| Formula | Symmetry | Functional | ε′(633 nm) | Imaginary part of the relative permittivity at 633 nm |
|---|---|---|---|---|
| Zr6OS | No. 148 | r2SCAN | 4.6 | 23 |
| ScInO | No. 166 | r2SCAN | -2.1 | 15 |
| Ca2Zn4AlSi3 | No. 115 | r2SCAN | 13 | 18 |
| Ca3La3Si4 | Amm2 | r2SCAN | 7.4 | 18 |